Computed values

Within r²SCAN, the 119Sn Mössbauer spectrum of SnSbO2Br [Cmcm] is found to have a tin isomer shift referenced to SnO2 or CaSnO3 of 4.08 mm/s, a Sn Mössbauer ΔE_Q of 0.41 mm/s, an electric field gradient (EFG) V_zz at tin nuclei of -4.90 ×10²¹ V/m² and an EFG asymmetry parameter η at the Sn site of 0.07.
Sn-119 Mossbauer data on KAlSnS4 [I-4, no. 82] was studied in r2SCAN+rVV10, where its tin isomer shift referenced to SnO2 or CaSnO3 equals 1.33 mm/s, its Sn Mössbauer ΔE_Q equals -0.10 mm/s, its electric field gradient (EFG) V_zz at tin nuclei equals 1.25 ×10²¹ V/m² and its EFG asymmetry parameter η at the Sn site equals 0.00.
Sn-119 Mossbauer data on Cs2SnNb6Cl18 [R-3, no. 148] was studied in r2SCAN+rVV10, where its tin isomer shift referenced to SnO2 or CaSnO3 equals 4.32 mm/s, its Sn Mössbauer ΔE_Q equals 0.05 mm/s, its electric field gradient (EFG) V_zz at tin nuclei equals -0.63 ×10²¹ V/m² and its EFG asymmetry parameter η at the Sn site equals 0.00.
Sn-119 Mossbauer data on BaSnAs2 [I4/mcm, no. 140] was studied in r2SCAN+rVV10, where its tin isomer shift referenced to SnO2 or CaSnO3 equals 1.81 mm/s, its Sn Mössbauer ΔE_Q equals 0.12 mm/s and its EFG asymmetry parameter η at the Sn site equals 0.00.
Sn-119 Mossbauer data on K2MnSnI6 [R-3, no. 148] was studied in r2SCAN+rVV10, where its tin isomer shift referenced to SnO2 or CaSnO3 equals 3.99 mm/s, its Sn Mössbauer ΔE_Q equals -0.10 mm/s, its electric field gradient (EFG) V_zz at tin nuclei equals 1.19 ×10²¹ V/m² and its EFG asymmetry parameter η at the Sn site equals 0.17.
Sn-119 Mossbauer data on LiScNiSn [F-43m, no. 216] was studied in r²SCAN, where its tin isomer shift referenced to SnO2 or CaSnO3 equals 1.42 mm/s and its Sn Mössbauer ΔE_Q equals 0.00 mm/s.
Within r²SCAN, Sn-119 Mossbauer data on BaGa2Sn2 [I4/mmm, no. 139] is found to have a tin isomer shift referenced to SnO2 or CaSnO3 of 1.98 mm/s, a Sn Mössbauer ΔE_Q of -0.33 mm/s, an electric field gradient (EFG) V_zz at tin nuclei of 3.95 ×10²¹ V/m² and an EFG asymmetry parameter η at the Sn site of 0.00.
The 119Sn Mössbauer spectrum of Zr7Sn [Fm-3m] was studied in r²SCAN, where its tin isomer shift referenced to SnO2 or CaSnO3 equals 1.50 mm/s and its Sn Mössbauer ΔE_Q equals 0.00 mm/s.
Within r²SCAN, the 119Sn Mössbauer spectrum of Cu15Al4Sn [P4/mmm] is found to have a tin isomer shift referenced to SnO2 or CaSnO3 of 1.50 mm/s, a Sn Mössbauer ΔE_Q of -0.14 mm/s, an electric field gradient (EFG) V_zz at tin nuclei of 1.75 ×10²¹ V/m² and an EFG asymmetry parameter η at the Sn site of 0.00.
Sn-119 Mossbauer data on La2Al3Sn [Pmm2, no. 25] was studied in r²SCAN, where its tin isomer shift referenced to SnO2 or CaSnO3 equals 1.69 mm/s, its Sn Mössbauer ΔE_Q equals 0.44 mm/s, its electric field gradient (EFG) V_zz at tin nuclei equals -5.32 ×10²¹ V/m² and its EFG asymmetry parameter η at the Sn site equals 0.01.
Sn-119 Mossbauer data on Th5Sn3 [P63/mcm, no. 193] was studied in r²SCAN, where its tin isomer shift referenced to SnO2 or CaSnO3 equals 1.81 mm/s, its Sn Mössbauer ΔE_Q equals 0.63 mm/s, its electric field gradient (EFG) V_zz at tin nuclei equals -6.78 ×10²¹ V/m² and its EFG asymmetry parameter η at the Sn site equals 0.90.
The 119Sn Mössbauer spectrum of Cs2MgSnS4 [I-4] was studied in r2SCAN+rVV10, where its tin isomer shift referenced to SnO2 or CaSnO3 equals 1.27 mm/s, its Sn Mössbauer ΔE_Q equals -0.46 mm/s, its electric field gradient (EFG) V_zz at tin nuclei equals 5.61 ×10²¹ V/m² and its EFG asymmetry parameter η at the Sn site equals 0.00.
The 119Sn Mössbauer spectrum of KAcSnS4 [P21/m] was studied in r2SCAN+rVV10, where its tin isomer shift referenced to SnO2 or CaSnO3 equals 1.22 mm/s, its Sn Mössbauer ΔE_Q equals 0.55 mm/s, its electric field gradient (EFG) V_zz at tin nuclei equals -6.64 ×10²¹ V/m² and its EFG asymmetry parameter η at the Sn site equals 0.14.
Sn-119 Mossbauer data on Ba2PdSn6 [P-3m1, no. 164] was studied in r²SCAN, where its tin isomer shift referenced to SnO2 or CaSnO3 equals 2.36 mm/s, its Sn Mössbauer ΔE_Q equals 0.87 mm/s, its electric field gradient (EFG) V_zz at tin nuclei equals -10.1 ×10²¹ V/m² and its EFG asymmetry parameter η at the Sn site equals 0.48.
Within r2SCAN+rVV10, Sn-119 Mossbauer data on TlZnSnCl5 [C2/c, no. 15] is found to have a tin isomer shift referenced to SnO2 or CaSnO3 of 4.37 mm/s, a Sn Mössbauer ΔE_Q of 0.76 mm/s, an electric field gradient (EFG) V_zz at tin nuclei of -9.15 ×10²¹ V/m² and an EFG asymmetry parameter η at the Sn site of 0.15.
Sn-119 Mossbauer data on Y2AgSn [P21/m, no. 11] was studied in r²SCAN, where its tin isomer shift referenced to SnO2 or CaSnO3 equals 1.77 mm/s, its Sn Mössbauer ΔE_Q equals 0.10 mm/s, its electric field gradient (EFG) V_zz at tin nuclei equals -1.15 ×10²¹ V/m² and its EFG asymmetry parameter η at the Sn site equals 0.42.
Sn-119 Mossbauer data on LiAgSnBr4 [Imma, no. 74] was studied in r2SCAN+rVV10, where its tin isomer shift referenced to SnO2 or CaSnO3 equals 4.27 mm/s, its Sn Mössbauer ΔE_Q equals 0.19 mm/s, its electric field gradient (EFG) V_zz at tin nuclei equals -2.30 ×10²¹ V/m² and its EFG asymmetry parameter η at the Sn site equals 0.08.
Within r²SCAN, Sn-119 Mossbauer data on MgVSn4 [I4/mcm, no. 140] is found to have a tin isomer shift referenced to SnO2 or CaSnO3 of 2.29 mm/s, a Sn Mössbauer ΔE_Q of 1.28 mm/s, an electric field gradient (EFG) V_zz at tin nuclei of -15.1 ×10²¹ V/m² and an EFG asymmetry parameter η at the Sn site of 0.41.
Within r²SCAN, the 119Sn Mössbauer spectrum of EuIrSn2 [Cmcm] is found to have a tin isomer shift referenced to SnO2 or CaSnO3 of 1.78 mm/s, a Sn Mössbauer ΔE_Q of -1.19 mm/s, an electric field gradient (EFG) V_zz at tin nuclei of 14.2 ×10²¹ V/m² and an EFG asymmetry parameter η at the Sn site of 0.31.